Calculated properties

Task: estimate the r2SCAN result for the La₂MgPt₂Zn₃(010) surface [Cm, no. 8] (top layer La₂MgPt₂Zn₃, then La₂MgPt₂Zn₃).
Answer: work function Φ 3.3 eV

Task: estimate the r2SCAN result for the ScZr₂N₃(0001) surface [P-3m1, no. 164] (top layer Sc, then N).
Answer: work function Φ 4.4 eV

Q: What does r2SCAN give for the (110) surface of Tm2Ni2Sn [P4/mbm] (ending in Ni over Tm2Ni2)?
A: The work function Φ is 4.0 eV.

Q: What does r2SCAN give for the (210) face of Mn₃Si (trimanganese silicide) [Pm-3n, no. 223]?
A: The work function Φ is 4.3 eV.

Q: What does PBEsol give for the Ta₄RhCo(101) surface [P4/mcc, no. 124] (5.8 Å film)?
A: The work function Φ is 4.3 eV.

Task: estimate the r2SCAN result for the TiPd₂Al₃(110) surface [P4/mmm, no. 123].
Answer: work function Φ 4.6 eV

Task: estimate the r2SCAN+rVV10 result for the La₂In₃Bi₃(112) surface [Pmmm, no. 47].
Answer: work function Φ 3.8 eV

Task: estimate the r2SCAN result for the (001) surface of Mg4NiPt3 [I4/mmm] (ending in 2 Mg over 2 Pt).
Answer: work function Φ 2.7 eV

Q: What does PBEsol give for the Sc₆MoAs₂(10-10) surface [P-62m, no. 189] (12.6 Å film)?
A: The work function Φ is 2.9 eV.

Task: estimate the r2SCAN result for the ZrTi₂C₂(10-11) surface [R-3m, no. 166] (top layer half a layer of Zr, then Ti).
Answer: work function Φ 2.9 eV

Task: estimate the HSE06 result for the (110) surface of MgInBi [F-43m] (9.9 Å film) (remark: doubtful).
Answer: work function Φ 3.9 eV

Q: What does r2SCAN give for the (101) surface of β-MoGe2 [I4/mmm] (ending in Ge over Mo)?
A: The work function Φ is 4.9 eV.

Task: estimate the HSE12 result for a (100) film of LaIrSn₃ (about 10 Å thick (on the ordered crystal's own axes)).
Answer: work function Φ 4.2 eV

Task: estimate the r2SCAN result for the (10-1) surface of Y5HfN6 [C2/m] (ending in N over Y5HfN4).
Answer: work function Φ 1.8 eV

Q: What does HISS give for the (11-20) surface of RuCoNi2 [P-6m2] (6.4 Å film) (remark: doubtful: the run may have ended in a false, metastable or unconverged electronic or spin state)?
A: The work function Φ is 4.2 eV.

Q: What does r2SCAN give for the (01-12) surface of KCu4As2 [R-3m] (ending in K over Cu)?
A: The work function Φ is 2.2 eV.

Q: What does PBEsol give for the Co₃Pd₃Ni(11-20) surface [R3m, no. 160] (3.9 Å film)?
A: The work function Φ is 4.7 eV.

Task: estimate the r2SCAN result for the HfZrZn₆(10-11) surface [P-6m2, no. 187] (top layer 2 Zn, then HfZn).
Answer: work function Φ 4.3 eV

Task: estimate the r2SCAN+rVV10 result for the (10-17) surface of In3Te [R-3m].
Answer: work function Φ 4.0 eV

Q: What does r2SCAN give for the La₂ZnAl(001) surface [P4/mmm, no. 123] (top layer half a layer of Zn, then La)?
A: The work function Φ is 3.7 eV.

Q: What does r2SCAN+rVV10 give for the Pd₂P₃S(001) surface [P2₁, no. 4]?
A: The work function Φ is 5.3 eV.

Q: What does r2SCAN give for the (210) surface of FeAl [P4/mmm]?
A: The work function Φ is 4.3 eV.

Q: What does r2SCAN give for the Mn₂Co₂₁B₆(111) surface [Fm-3m, no. 225] (top layer Mn, then 3 B)?
A: The work function Φ is 5.1 eV.

Task: estimate the r2SCAN result for the MnRhGe(101) surface [Pnma, no. 62].
Answer: work function Φ 4.3 eV

Q: What does r2SCAN give for the VRu₃(111) surface [Pm-3m, no. 221]?
A: The work function Φ is 4.8 eV.

Q: What does HSE06 give for the MnRhP(010) surface [Pnma, no. 62] (5.4 Å film)?
A: The work function Φ is 4.4 eV.

Q: What does r2SCAN+rVV10 give for the rocksalt lanthanum bismuthide(100) surface?
A: The work function Φ is 3.8 eV.

Q: What does vdW-DF2 give for the Ta₂NbAsP₂(010) surface [Amm2, no. 38] (10.0 Å film)?
A: The work function Φ is 4.7 eV.

Task: estimate the r2SCAN result for the Hf₆C₅O(10-1) surface [C2/m, no. 12] (top layer Hf₆C₅O, then Hf₆C₅O).
Answer: work function Φ 3.1 eV

Task: estimate the r2SCAN result for the (011) surface of GaTi2V2Se8 [Imm2] (ending in Ga over Se).
Answer: work function Φ 5.6 eV

Q: What does r2SCAN give for the (100) surface of Hf6Rh7Al16 [Fm-3m] (ending in 4 Al over Hf4Rh3)?
A: The work function Φ is 4.1 eV.

Task: estimate the HSE06 result for the V₇Ru₅(010) surface [Cmmm, no. 65] (18.9 Å film).
Answer: work function Φ 4.8 eV